First-principles data

| formula | symmetry | case | method | remark | result | measured |
|---|---|---|---|---|---|---|
| Ag₂OF₃ | P-1, No. 2 | - | r2SCAN+rVV10 | - | ⟨V_Bader⟩(Ag) 16.4 Å³; ⟨V_Bader⟩(O) 11.3 Å³; ⟨V_Bader⟩(F) 12.8 Å³ | - |
| Ta3IrAl2C | Fd-3m | - | DFT-r2SCAN | - | density of states at the Fermi energy including spin-orbit interaction 0.32 per eV per atom; E_coh (SOC) 7.07 eV/atom | - |
| K2Mn(SO4)F3 | Pbcn | - | r2SCAN+U | - | average spin moment ms per Mn site including the moments it induces 4 μ_B | - |
| Co₂SbTe₂ | P6₃/mmc, No. 194 | - | r2SCAN+rVV10 | - | density of states at the Fermi energy including spin-orbit interaction 0.51 per eV per atom | - |
| SrPd₁₁Si | C2/m, No. 12 | - | DFT-r2SCAN | - | ⟨V_Bader⟩(Sr) 17.3 Å³; ⟨V_Bader⟩(Pd) 16.9 Å³; ⟨V_Bader⟩(Si) 10.7 Å³ | - |
| Sr₂SiF₈ | C2/m, No. 12 | - | DFT-HSE06 | - | calculated bandgap energy 8.90 eV | - |
| Ni₂B | Fddd, No. 70 | - | DFT-r2SCAN | - | elastic modulus c44 97.0 GPa; elastic modulus c55 106 GPa; elastic modulus c66 111 GPa | - |
| KCa2InBr6 | R3 | - | DFT-PBEsol | - | mean atomic volume 33.8 Å^3/atom | - |
| YbPO₄ | I4₁/amd, No. 141 | - | PBE+D3 | the same as without the splitting, since it is a metal in PBE+D3 | ω_max(Γ) with LO-TO splitting 1019 1/cm | - |
| KGaTi₂O₆ | C2/c, No. 15 | - | DFT-r2SCAN | - | E above hull 56 meV/atom; cohesion energy 5.82 eV/atom; theoretical density 3.30 g/cm³ | - |
| Zn₂TiGeO₆ | R3, No. 146 | - | r2SCAN+U, scaled to measurement | - | r2SCAN+U-derived photon energy of Mn(II) emission 1.89 eV | - |
| MgAgInSeS₂ | Cm, No. 8 | - | DFT-r2SCAN | - | mean interatomic distance between selenium and its 4 nearest neighbouring atoms 2.593 angstrom; mean interatomic distance between sulfur and its 4 nearest neighbouring atoms 2.507 angstrom | - |
| SrBiSe₃ | C2/m, No. 12 | - | DFT-HSE06 | - | calculated bandgap energy 1.56 eV | - |
| CdBe5Se6 | P-4m2 | (201) surface | DFT-r2SCAN | may be polar | surface formation energy 0.52 J m-2 | - |
| MgAgSb | I-4c2 | interstitial Ag, in the growth that favours it most | r2SCAN with HSE06 band edges | - | defect formation energy with EF halfway between the VBM and CBM 0.73 eV | - |
| Li6Cd2ZnSi3Se12 | Pc | (010) surface | HSE06, as a correction to r2SCAN+rVV10 | - | surface HSE06 ionization potential 6.59 eV; surface electron affinity χ calculated with HSE06 3.00 eV | - |
| AlWO₄ | Cmmm, No. 65 | - | r2SCAN+U | - | theoretical density 7.56 g/cm³ | AlWO4 (C2/m): density = 7.69 g/cm³ (single crystal) |
| LiScZrCoCu₂Al₃ | Pm, No. 6 | - | DFT-HSE06 | doubtful: the cell and its end members may not have kept one structure | Sc₂ZrCoCu₂Al₃–Li₂ZrCoCu₂Al₃ mixing energy (Amm2 endmembers as reference) 36.06 meV/atom | - |
| CrRuP | Pnma, No. 62 | +2.4% biaxial strain in the (001) plane | PBEsol+DMFT | - | maximum PM-phase persistent d-shell moment 3.457 μ_B; max. d-shell μ_inst 3.709 μ_B | - |
| tetragonal MoO₂(100) deposited on InSbS₃(001) | - | - | r2SCAN+rVV10 | this method failed a lab check: work of separation | work of separation W_sep 0.21 J m-2 | - |
| SnI₂ | C2/m, No. 12 | (001) facet, I-terminated, with Sn beneath, from the bulk band edges | r2SCAN+rVV10 | - | surface electron affinity (EA) 3.81 eV | - |
| LuY₂Au₆ | I4/mmm, No. 139 | (114) facet | DFT-r2SCAN | - | surface formation energy 1.18 J m-2 | - |
| Sr₂Zn₃Al₄Si | P-4m2, No. 115 | - | DFT-r2SCAN | - | ⟨V_Bader⟩(Sr) 19.0 Å³; ⟨V_Bader⟩(Zn) 24.8 Å³; ⟨V_Bader⟩(Al) 15.7 Å³; ⟨V_Bader⟩(Si) 29.1 Å³ | - |
| Y₂HfAu₆ | C2/m, No. 12 | - | DFT-r2SCAN | - | ρλ along the worst axis 32.1 ×10⁻¹⁶ Ω m² | - |